Calculated properties

TiSnTeSSe2 [P1]; r2SCANh (remark: doubtful: it includes the strain energy of another functional's geometry); energy of mixing from TiSnS2Se2 and TiSnTe2Se2 in the C2 structure: 2.985 meV/atom